DFT results

* Pr3Pt8Ga3 in Immm: a learned potential, harmonic, on a structure that the potential relaxed and DFT didn't MLIP ratio of the top to the bottom of the first phonon gap (1 if gapless) 1.15, zero-point vibrational energy (ZPVE) from a machine-learning interatomic potential 21.2 meV/atom, MLIP vibrational entropy S_vib at 298 K 619 J/(mol K)
* AuInGa2O6 in Cmmm: PET-MAD, harmonic, on a structure that the potential relaxed and DFT didn't MLIP ratio of the top to the bottom of the first phonon gap (1 if gapless) 1.09, zero-point vibrational energy (ZPVE) from a machine-learning interatomic potential 65.2 meV/atom, MLIP vibrational entropy S_vib at 298 K 203 J/(mol K)
* Y5Mg4Ru4 in I4/m, element: Ru: a learned potential, harmonic, on a structure that the potential relaxed and DFT didn't MLIP ratio of the top to the bottom of the first phonon gap (1 if gapless) 1.05, zero-point vibrational energy (ZPVE) from a machine-learning interatomic potential 28.6 meV/atom, MLIP vibrational entropy S_vib at 298 K 465 J/(mol K), Ru phonon band center (MLIP) 107 1/cm, rms displacement of Ru along one axis at 298 K from a machine-learned potential 0.099 Å
* V2AuGe in I4/mmm: PET-OMat, harmonic, on a structure that the potential relaxed and DFT didn't MLIP ratio of the top to the bottom of the first phonon gap (1 if gapless) 1.03, zero-point vibrational energy (ZPVE) from a machine-learning interatomic potential 31.1 meV/atom, MLIP vibrational entropy S_vib at 298 K 134.0 J/(mol K)
* FeGeS2 in C222: PET-OMat, harmonic, on a structure that the potential relaxed and DFT didn't MLIP ratio of the top to the bottom of the first phonon gap (1 if gapless) 1.05, zero-point vibrational energy (ZPVE) from a machine-learning interatomic potential 36.1 meV/atom, MLIP vibrational entropy S_vib at 298 K 125.6 J/(mol K)
* cobalt monogermanide (CoGe) in P-62m: a learned potential, harmonic, on a structure that the potential relaxed and DFT didn't MLIP ratio of the top to the bottom of the first phonon gap (1 if gapless) 1, zero-point vibrational energy (ZPVE) from a machine-learning interatomic potential 37.8 meV/atom, MLIP vibrational entropy S_vib at 298 K 57.4 J/(mol K)
* BaCoInO4 in P21: PET-OMat, harmonic, on a structure that the potential relaxed and DFT didn't MLIP ratio of the top to the bottom of the first phonon gap (1 if gapless) 1.09, zero-point vibrational energy (ZPVE) from a machine-learning interatomic potential 48.4 meV/atom, MLIP vibrational entropy S_vib at 298 K 182.0 J/(mol K)
* FeInHf2O6 in P21/c: PET-OMat, harmonic, on a structure that the potential relaxed and DFT didn't MLIP ratio of the top to the bottom of the first phonon gap (1 if gapless) 1, zero-point vibrational energy (ZPVE) from a machine-learning interatomic potential 59.7 meV/atom, MLIP vibrational entropy S_vib at 298 K 223 J/(mol K)